First-principles data

- Li1 S1 Te1 Y1 [R3̄m]: HSE12 volume of the conventional unit cell (hexagonal axes, 24 atoms) 596.1 Å³, volume per atom 24.84 Å³
- S1 Te1 V1 [P3m1]: HSE06+D3(BJ) (remark: doubtful) volume of the conventional unit cell (Z = 2) 126.9 Å³
- SmFeAl4 [P21/m]: DFT (r2SCAN) volume of the conventional unit cell 213.8 Å³, number of atoms in the cell 12
- B2 LaMg [Pm-3m]: CHGNet 0.3.0 (machine-learned potential) volume of the conventional unit cell 62.60 Å³, number of formula units Z 1
- BaLiSeF [P4/nmm]: WC volume of the conventional unit cell (Z = 2) 169.1 Å³
- NaBiSeTe [R3m]: mBEEF volume of the conventional unit cell (hexagonal axes, Z = 3) 354.2 Å³, volume per atom 29.51 Å³
- Bi1 In6 Sn1 [P4/mmm]: DFT (r2SCAN) volume of the conventional unit cell (8 atoms) 219.1 Å³, volume per atom 27.39 Å³
- Hf6IrN [P-1]: DFT (r2SCAN) volume of the conventional unit cell 149.1 Å³, number of atoms in the cell 8
- Mn1 Ni5 [P6̄2m]: MACE-MPA-0 (machine-learned potential) volume of the conventional unit cell 67.18 Å³, number of formula units Z 1
- Au1 Cs1 F2 [R3̄m]: SevenNet-0 (machine-learned potential) volume of the conventional unit cell (hexagonal axes, Z = 3) 250.8 Å³, volume per atom 20.90 Å³
- Ag1 Cu3 Th2 [P6/mmm]: DFT (r2SCAN) volume of the conventional unit cell (12 atoms) 242.6 Å³, volume per atom 20.22 Å³
- Sn3Si2Ge5 [R3m]: DFT (r2SCAN) volume of the conventional unit cell (hexagonal axes) 773.8 Å³, number of formula units Z 3
- Ag2 Bi1 Cl6 Cs1 [R3]: r2SCAN+rVV10 volume of the conventional unit cell (hexagonal axes, Z = 3) 849.6 Å³
- Co1 Fe1 La4 Mn2 Sn4 [I4̄2m]: DFT-PBE volume of the conventional unit cell (24 atoms) 607.3 Å³, volume per atom 25.30 Å³
- Mo1 Ru3 [Pmm2]: DFT-PBEsol volume of the conventional unit cell (Z = 1) 55.08 Å³, volume per atom 13.77 Å³
- Cu5 O10 V2 [P2₁/c]: r2SCANh volume of the conventional unit cell 790.8 Å³, number of formula units Z 4
- Co1 H6 Sc1 [R3̄m]: TPSS volume of the conventional unit cell (hexagonal axes, 24 atoms) 152.8 Å³, volume per atom 6.366 Å³
- Al4 Ir3 [R3̄m]: r2SCAN+rVV10+SOC volume of the conventional unit cell (hexagonal axes, Z = 3) 308.6 Å³, volume per atom 14.69 Å³
- Au3 Sn1 [Pmmn]: DFT (r2SCAN) volume of the conventional unit cell (Z = 2) 153.4 Å³, volume per atom 19.17 Å³
- LiAlO2 [Pmmn]: DFT (r2SCAN) volume of the conventional unit cell (Z = 2) 63.92 Å³, volume per atom 7.990 Å³
- Ca1 O3 Ta1 [Pm3̄m]: MACE-MPA-0 (machine-learned potential) volume of the conventional unit cell 64.98 Å³, number of formula units Z 1
- Ga1 Ir2 Mn1 [P4/mmm]: DFT (r2SCAN) volume of the conventional unit cell 55.64 Å³, number of atoms in the cell 4
- 6H-SiC [P63mc]: MEAM (force field) volume of the conventional unit cell (Z = 6) 124.2 Å³
- Bi3 La4 Pb1 Zr4 [I4mm]: DFT (r2SCAN) volume of the conventional unit cell 712.4 Å³, number of atoms in the cell 24
- Cd1 Cu2 S3 Sn1 Te1 [Cm]: PET-OMAD-S (machine-learned potential) volume of the conventional unit cell 362.0 Å³, number of atoms in the cell 16
- Al1 Au6 Mg1 [Fm3̄m]: r2SCAN+D3(BJ)-ATM+SOC volume of the conventional unit cell 534.6 Å³, number of atoms in the cell 32
- F1 Nb2 Nd1 O6 [Imma]: DFT (r2SCAN) volume of the conventional unit cell (40 atoms) 572.4 Å³
- Ga4AlB3Sb8 [Pmm2]: DFT-PBEsol volume of the conventional unit cell 389.5 Å³, number of formula units Z 1
- Bi4 Ni3 [C2/m]: DFT-PBE volume of the conventional unit cell 301.2 Å³, number of atoms in the cell 14
- Cl6 Cr1 Li1 Na1 [P312]: r2SCAN+U volume of the conventional unit cell (9 atoms) 199.5 Å³
- Mo2 S3 Se3 W1 [Cm]: PBE+D3(BJ) volume of the conventional unit cell 334.4 Å³, number of formula units Z 2
- Hf5Zr3O4 [Cm]: hybrid DFT (HSE06) volume of the conventional unit cell 371.1 Å³, number of formula units Z 2